Calculations on ZnGa8Al2 [C2/m, monoclinic] with r²SCAN yield an interband ε2 (3 eV) of 8.8 and an interband ε2 (5 eV) of 1.7.
With r²SCAN, we obtain for a neutral Si vacancy in BaSiB2Se6 [P1] (Si-rich) (remark: ends as another defect, in which one B atom has moved into the empty site) a change of net moment of 0.0 μB.